Computed values

cubic SnPtTi₆ (Pm3̄, cubic) was studied in DFT (r2SCAN), where its bulk modulus equals 142 GPa.
Within r²SCAN+rVV10, palmierite-type Ba₃V₂O₈(0001) on top of monoclinic SrAl₄O₇(110) is found to have an interfacial work of separation of 1.26 J/m², a closest atomic contact across the interface of 1.77 Å and an interfacial dipole of -1.42 eV.
Within DFT (r2SCAN), GaOF (P21/c) is found to have a calculated min. direct gap of 3.82 eV.
Within WC, cubic Al₄ScY (F4̄3m, cubic) is found to have a near-Fermi-level density of states (DOS, window half-width ≈ 0.2 eV) of 0.636 states/eV per atom.
Within DFT (r2SCAN), hexagonal GaMnMoC (P6₃mc, hexagonal) is found to have a dip position in the reflection spectrum of 410 nm and a reflectance at the dip of 46 %.
LiZn2ScO4 (I-42m) was studied in hybrid DFT (HSE06), where its calculated Eg^dir equals 4.546 eV, its mh* (harmonic average over directions) equals 2.503 m_0, its shear modulus (VRH average) equals 36.90 GPa, its Young's modulus (Voigt–Reuss–Hill average) equals 99.33 GPa, its C11 equals 125.3 GPa and its C12 equals 96.23 GPa.
rhombohedral ordered W₀.₈₇₅Mo₀.₁₂₅ (R3̄m, rhombohedral) was studied in DFT (r2SCAN), where its 5d orbital population per W atom (occupied states) equals 4.9, its W 5d-band center vs. EF (occupied states) equals -3.25 eV, its 4d orbital population per Mo atom (occupied states) equals 5.2 and its Mo 4d-band center vs. EF (occupied states) equals -3.16 eV.
Within r²SCAN with HSE06 band edges, the Va_Na defect in rhombohedral Ta₄Na₂O₁₁ (R3̄c, rhombohedral) (under the most favorable growth conditions for the defect) (remark: further charges may be stable) is found to have a defect formation energy at mid-gap of 0.31 eV.
Within r²SCAN with spin-orbit coupling, self-consistent, tetragonal NiPo (P4/nmm, tetragonal) is found to have a self-consistent r2SCAN magnetocrystalline anisotropy constant K of -2.88 MJ/m³ and a magnetocrystalline anisotropy energy (MAE) per magnetic atom from self-consistent r²SCAN calculations of -0.809 meV.
monoclinic NpBi₂Li₃Se₆ (C2/m, monoclinic) was studied in r²SCAN shifted to the HSE06 gap, where its refractive index n for 589 nm light polarised normal to (001) equals 3.12, its n (E ∥ a, λ = 589 nm) equals 3.22 and its real part of the refractive index for E ∥ b at 589 nm equals 3.23.
amorphous HfO₂-Nb₂O₅-Y₂O₃-La₂O₃ (molar ratio 73.4:12.7:7.6:6.3) was studied in r²SCAN+rVV10 (remark: a learned potential made the glass), where its material density equals 7.60 g/cm3.
Within r²SCAN+rVV10, C2H7O8PSr (P21/c) is found to have a mean Bader charge on strontium atoms of 1.72 e, a mean Bader charge on hydrogen atoms of 0.56 e, a mean Bader charge on carbon atoms of 0.84 e, a mean Bader charge on phosphorus atoms of 3.63 e and a mean Bader charge on oxygen atoms of -1.37 e.
hexagonal SnCoTh (P6̄2m, hexagonal) was studied in DFT (r2SCAN), where its ΔHf equals -0.43 eV atom⁻¹.
The (101) face of anti-Ruddlesden-Popper Ba₄Sb₂O (I4/mmm, tetragonal) (BaO-terminated, with Ba beneath and, on the other side, Ba-terminated, with Sb beneath) was studied in r²SCAN+rVV10, where its average surface energy equals 0.62 J/m² and its mean direction-averaged surface stress (tensile positive) equals 0.3 N/m.
hexagonal CuPdNb (P6̄m2, hexagonal) was studied in DFT (r2SCAN), where its optical reflectivity R at 450 nm equals 63 %, its optical reflectivity R at 550 nm equals 55 %, its optical reflectivity R at 633 nm equals 54 % and its optical reflectivity R at 650 nm equals 56 %.
orthorhombic HgZnAsO₅H (Pnma, orthorhombic) was studied in DFT (r2SCAN), where its Zn-site Vzz equals 3.45 ×10²¹ V/m², its EFG asymmetry (Zn) equals 0.91, its size of the Zn NMR quadrupolar coupling CQ equals 10.2 MHz, its highest-frequency Zn NQR line equals 2.73 MHz, its H-site Vzz equals 3.74 ×10²¹ V/m² and its EFG asymmetry (H) equals 0.03.
Within r²SCAN+rVV10, orthorhombic Cd(NO₃)₂·4H₂O (Fdd2, orthorhombic) is found to have a mean Bader charge on nitrogen atoms of 0.90 e, a mean Bader charge on hydrogen atoms of 0.64 e, a mean Bader charge on cadmium atoms of 1.45 e and a mean Bader charge on oxygen atoms of -0.83 e.
orthorhombic AgCa₂Si₃ (Fmmm, orthorhombic) was studied in r²SCAN + SOC (remark: The undoped crystal's own electrons and holes change the coefficient by 10 μV/K or more up to 10²¹ per cm³ at 300 K, up to 10²¹ at 600 K and up to 10²¹ at 900 K, and the second set's often at heavier doping and lower temperature too. Those values, of which some even have their sign reversed, hang on the overlap, and on giving electrons and holes the same relaxation time. r2SCAN can close a real gap. HSE06 gives these bands no gap), where its intrinsic Seebeck coefficient along the a axis at 300 K equals -4 uV/K, its intrinsic Seebeck coefficient along the a axis at 600 K equals -12 uV/K, its intrinsic Seebeck coefficient along the a axis at 900 K equals -22 uV/K, its intrinsic b-axis thermopower at 300 K equals 6 uV/K, its intrinsic b-axis thermopower at 600 K equals 12 uV/K and its intrinsic b-axis thermopower at 900 K equals 17 uV/K.
The XPS O 1s signal of scrutinyite-type SnO₂ was studied in hybrid DFT (HSE06), where its core-level binding energy referenced to the VBM equals 526.55 eV.
orthorhombic NiRu₃Zr₂Si₂Ge (Amm2, orthorhombic) was studied in HSEsol, where its calculated band gap equals 0.00 eV.
The neutral Oᵢ defect in orthorhombic PdTa₂Ti₅ (Fmm2, orthorhombic) (vs. pure elements, 32 atoms/cell) was studied in r²SCAN+D3(BJ), where its formation energy equals -5.61 eV.
Within DFT (r2SCAN), tetragonal RuLaGe₃ (I4mm, tetragonal) is found to have a plasma energy of 4.00 eV, an rms Fermi velocity ⟨v_F²⟩^(1/2) of 5.58 ×10⁵ m/s, an interconnect figure of merit ρλ of 18.4 ×10⁻¹⁶ Ω m², a smallest intraband plasma frequency of 3.48 eV, a highest plasma frequency ωp in any direction of 4.86 eV and a ρλ product along the best axis of 12.7 ×10⁻¹⁶ Ω m².
Within DFT (r2SCAN), monoclinic CuRhSr (C2/m, monoclinic) is found to have a magnetization of 0.015 T and a spin polarisation P(EF) of -4 %.
Within DFT (r2SCAN), hexagonal AgLa₃SiS₇ (P6₃, hexagonal) is found to have a specific isochoric heat capacity cv at T = 298 K of 0.348 J/(g K).